Calculated properties

Compound; Symmetry; Method; Highest zone-centre vibrational wavenumber from HSE06, excluding the LO shift [cm-1]; Integrated molar absorption coefficient of the strongest IR line at the HSE06 level [km/mol per formula unit]; Summed intensity of all IR-active modes per unit volume with the HSE06 hybrid functional [km/mol per Å³]; HSE06 IR intensity ratio I_max/ΣI [%]
Cu6LuNaO8; Pm-3, No. 200; HSE; 611; 3677; 44.43; 49